Simulation summary

r²SCAN predicts that Zr2Ru3Sb2 (R3m) (calculated at 600 K) has a lattice thermal conductivity (a) of 5.9 W/(m K), a lattice thermal conductivity (b) of 5.9 W/(m K) and a lattice thermal conductivity (c) of 5.1 W/(m K).

r2SCAN+rVV10 gives K4Y3SbSe8 (R-3m) (calculated at 300 K) a lattice thermal conductivity (a) of 3.0 W/(m K), a lattice thermal conductivity (b) of 3.0 W/(m K) and a lattice thermal conductivity (c) of 1.9 W/(m K).

r2SCAN+rVV10 predicts that BaGa2Te4 (P4/nbm) (calculated at 600 K) has a lattice thermal conductivity (a) of 0.75 W/(m K), a lattice thermal conductivity (b) of 0.75 W/(m K) and a lattice thermal conductivity (c) of 1.4 W/(m K).

r²SCAN gives Mg2InSbN4 (Pmn21) (calculated at 300 K) a lattice thermal conductivity of 49 W/(m K), an isotopically pure lattice thermal conductivity of 50 W/(m K), a lattice thermal conductivity in 100 nm grains of 15 W/(m K), a lattice thermal diffusivity of 22 mm²/s, an isochoric heat capacity of 2.18 MJ/(m³ K) and a heat capacity weighted anharmonic linewidth percent of frequency of 0.42.

r²SCAN gives Si2BAs (I-42d) (at 300 K) a lattice thermal conductivity of 89 W/(m K), an isotopically pure lattice thermal conductivity of 91 W/(m K), a lattice thermal conductivity in 100 nm grains of 22 W/(m K), a lattice thermal diffusivity of 47 mm²/s, an isochoric heat capacity of 1.90 MJ/(m³ K) and a heat capacity weighted anharmonic linewidth percent of frequency of 0.19.

r²SCAN predicts that ordered Ga0.5Al1.5O3 (R-3) (calculated at 600 K) has a lattice thermal conductivity of 8.2 W/(m K), an isotopically pure lattice thermal conductivity of 8.2 W/(m K), a lattice thermal conductivity in 100 nm grains of 6.2 W/(m K), a lattice thermal diffusivity of 2.0 mm²/s, an isochoric heat capacity of 4.20 MJ/(m³ K) and a heat capacity weighted anharmonic linewidth percent of frequency of 2.3.

r²SCAN gives ordered In0.5Al0.5N (I-42d) (calculated at 600 K) a lattice thermal conductivity (a) of 23 W/(m K), a lattice thermal conductivity (b) of 23 W/(m K) and a lattice thermal conductivity (c) of 20 W/(m K).

r2SCAN+rVV10 predicts that ZnMnIn4S8 (Cm) (at 300 K) has a lattice thermal conductivity of 4.9 W/(m K), an isotopically pure lattice thermal conductivity of 4.9 W/(m K), a lattice thermal conductivity in 100 nm grains of 3.0 W/(m K), a lattice thermal diffusivity of 3.0 mm²/s, an isochoric heat capacity of 1.64 MJ/(m³ K) and a heat capacity weighted anharmonic linewidth percent of frequency of 2.2.